Computed values

The (110) surface of La4Se3S (Cmmm) (ending in half a plane of Se over 2 La) was studied in r2SCAN+rVV10, where its surface energy equals 1.29 J m⁻².
LuV2Fe10 (Immm) was studied in r2SCAN, where its largest local moment equals 2.87 μB, its magnetization equals 1.34 T and its absolute spin polarisation at the Fermi level equals 19 %. In experiments on LuV2Fe10 (ThMn12 type, I4/mmm), the saturation moment per atom is 1.192 μB (4.2 K).
Within r2SCAN, ordered VMnFeGe0.5Si0.5 (#115) is found to have a ρλ along the worst axis of 182 ×10⁻¹⁶ Ω m².
Al2 Ca3 In4 (#12) was studied in PBEsol, where its formation energy equals -0.38 eV/atom.
Ca2 F8 U1 (#139) was studied in r2SCAN+U, where its magnetization equals 0.14 T.
Within r2SCAN, In6N4PAs (P3m1) (-1% biaxial strain in the (0001) plane) is found to have a direction-averaged in-plane stress σip (positive for tension) of -1.887 GPa.
Within r2SCAN, the Cr4 Cu1 Mn1 Se8 (311) surface (#216) (terminated by Cr (out of 3 Cr), with 2 Se (out of 3 Se) and Cr beneath and, on the other side, terminated by Se (out of 3 Se), with Se, Mn, 2 Cr (out of 3 Cr) and Cu beneath) is found to have an averaged surface energy E_surf of 0.66 J m⁻² and an average of the principal surface stresses (mean of both faces, tension positive) of 0.1 N/m.
Within LDA, Cr1 Ni5 (#189) is found to have a net magnetic moment μ of 0.00 μ_B/atom.